2H-VS2 [P63/mmc] by LDA (remark: doubtful) → volume of the conventional unit cell 95.32 Å³, number of formula units Z 2, volume per atom 15.89 Å³
ZnGaN2 [P-4m2] by PET-OMAD-S (machine-learned potential) → unit cell volume 46.16 Å³, number of atoms in the cell 4
ordered Rb0.75Na0.25LiO [No. 6] by PBEsol → unit-cell volume 188.7 Å³, number of atoms in the cell 12, volume per atom 15.72 Å³
YCr6Ga4Al2 [Immm] by PBE → conventional cell volume 383.2 Å³, number of atoms in the cell 26
Cs2Ba3(P2O7)2 [P212121] by AM05 → conventional cell volume (92 atoms) 1652 Å³
Ru4CuPt3Al8 [No. 139] by r2SCAN → volume of the unit cell (32 atoms) 430.8 Å³
B3AlN3As [Cm] by r2SCAN → volume of the conventional unit cell (Z = 2) 141.0 Å³
Sc4PtPd2Zn [No. 166] by HISS+SOC → cell volume (hexagonal axes) 433.7 Å³, number of formula units Z 3, volume per atom 18.07 Å³
Tc3IrSi4 [No. 146] by r2SCAN → cell volume (hexagonal axes) 320.6 Å³, number of formula units Z 3
LiAg3ZrSe4 [No. 215] by r2SCAN → unit-cell volume 236.5 Å³, number of atoms in the cell 9, volume per atom 26.28 Å³
ScPdAs [No. 62] by r2SCAN → unit-cell volume (Z = 4) 205.0 Å³
BTe [P-3m1] by r²SCAN+D3(BJ) → volume of the unit cell 84.28 Å³, number of atoms in the cell 4
ScCuAl4Ge2 [No. 166] by PET-OMat-S (machine-learned potential) → unit-cell volume (hexagonal axes, 24 atoms) 436.4 Å³
InAlAsSb [No. 25] by PBEsol → unit cell volume 113.3 Å³, number of formula units Z 1
Li2VHO2 [No. 164] by r2SCAN → cell volume (Z = 1) 51.78 Å³
B3NSb2 [No. 156] by PET-OMAD-S (machine-learned potential) → unit cell volume (12 atoms) 168.9 Å³